TaNb intermetallic (Fd-3m) by TM -> unit cell volume 285.8 Å³, number of formula units Z 8
hafnium niobium titanium carbide HfNb2TiC4 (R3m) by PET-OMat-S (machine-learned potential) -> volume of the conventional unit cell (hexagonal axes) 273.4 Å³, number of formula units Z 3
ClH6IO2 (R3m) by r2SCAN+rVV10 -> cell volume V (hexagonal axes, 30 atoms) 397.9 Å³, volume per atom 13.26 Å³
NiPt intermetallic (P2/m) by MEAM (force field) -> volume of the conventional unit cell 156.3 Å³, number of formula units Z 6
NbOBr3 (P-421m) by r2SCAN+rVV10 -> unit cell volume (Z = 4) 520.4 Å³, volume per atom 26.02 Å³
LuNi2CuZn2 intermetallic (Cmmm) by r2SCAN -> volume of the conventional unit cell 171.5 Å³, number of atoms in the cell 12
elemental manganese (P4_132) by MEAM (force field) -> unit cell volume 252.0 Å³, number of atoms in the cell 20
hafnium zirconium tin oxide HfZrSn2O8 (P422) by PET-OMat-S (machine-learned potential) -> volume of the unit cell 138.0 Å³, number of formula units Z 1
CaRb2S2Se2Zn2 (Cm) by r2SCAN -> unit-cell volume (Z = 2) 480.9 Å³
Fe7Pt intermetallic (Cmmm) by PBEsol -> unit cell volume (Z = 2) 189.6 Å³, volume per atom 11.85 Å³
BaSrHfTiO6 (I-4) by SevenNet-l3i5 (machine-learned potential) -> conventional cell volume (20 atoms) 271.4 Å³
SSe5Zn6 (Cm) by Stillinger-Weber (force field) -> volume of the unit cell (24 atoms) 535.2 Å³
calcium scandium nickel silicide CaScNi3Si4 (Cmcm) by r2SCAN -> volume of the conventional unit cell 541.8 Å³, number of formula units Z 4
ordered AlP0.5As0.5 (P3m1) by PBE -> unit cell volume (8 atoms) 177.3 Å³, volume per atom 22.16 Å³
half-Heusler TiPtGe (F-43m) by LDA -> conventional cell volume (Z = 4) 204.3 Å³
Nb2Ru3 intermetallic (I4/mmm) by r2SCAN -> cell volume V 156.3 Å³, number of atoms in the cell 10